Computed values

[r2SCAN] RuGaO4 (P21/c): density = 6.28 g/cm³, energy above competing phases = 5 meV/atom, cohesive energy = 4.86 eV/atom
[GFN1-xTB (tight binding)] Al3GaP3Sb (Pmm2): lowest optical phonon at the zone centre (negative if imaginary) = 29.23 cm⁻¹
[r2SCAN] Cs5IO6 (C2/m): mean Bader charge (Cs) = 0.83 e, mean Bader charge (I) = 3.52 e, mean Bader charge (O) = -1.28 e
[r2SCAN] KUVO6 (P21/c): field gradient Vzz (V) = -1.26 ×10²¹ V/m², field gradient's asymmetry (V) = 0.57, quadrupole coupling size (V) = 1.59 MHz, highest NQR line (V) = 0.329 MHz
[r²SCAN+rVV10] amorphous Sb–Te–S (23 at.% Sb, 42 at.% Te and 35 at.% S) (remark: a learned potential made the glass): density = 4.898 g/cm³, Young's modulus = 20.655 GPa, mean coordination = 2.380, mean bond length = 2.631 Å, formation energy = -0.045 eV/atom
[MACE-MPA-0 (machine-learned potential)] CoIrCeSi2 (C2): transverse speed of sound in a polycrystal = 2.919 km/s, elastic Debye temperature = 382.2 K
[r²SCAN+rVV10] TiN(001) on ZrO2(101) (tetragonal zirconia structure) (remark: this method failed a lab check: a work of adhesion's change between two substrates): work of separation = 1.49 J/m², work of adhesion (at most twice the metal's surface energy) = 1.49 J/m², contact angle = 99 degrees
[PBEsol+SOC] InSb2Te4 (R-3m): resistivity rise at 300 K = 0.34 % per K, resistivity at 77 K = 16 μΩ cm, resistivity of 8nm wire along best of three axes at 300 K = 76 μΩ cm, current weighted mean free path at 300 K = 2.8 nm, Drude lifetime at 300 K = 4.4 fs, electronic thermal conductivity by Wiedemann Franz at 300 K = 10 W/(m K)
[HSE06] CeSr2O4 (Pbam), (1 0 0) surface plane, 6.1 Å film: surface energy = 1.15 J/m²
[WC] SnMgPAs (I212121): computed smallest direct gap = 0.850 eV
[r²SCAN+U] Na2Cu3(SeO3)4·4H2O (P21/c): field gradient Vzz (Na) = -0.47 ×10²¹ V/m², field gradient's asymmetry (Na) = 0.27, quadrupole coupling size (Na) = 1.19 MHz, highest NQR line (Na) = 0.605 MHz
[r2SCAN] SnPt2LaSi (P4/nmm): permittivity at 633 nm (ε1) = -2.0, permittivity at 633 nm (ε2) = 20